r2SCAN+rVV10 run on I4/mmm HfH2(101) on Pnma LaInO3(110) finished: smallest cross-interface atomic separation = 1.93 angstrom, interface dipole Δ = 1.14 eV
r2SCAN shifted to the HSE06 gap run on Li2HoSbS4 (#10) finished: 589 nm index of refraction with vibration direction approximately normal to (100) = 2.91, real part of the refractive index for E ∥ b at 589 nm = 3.18, refractive index at 7° from [001] at a wavelength of 589 nm = 3.21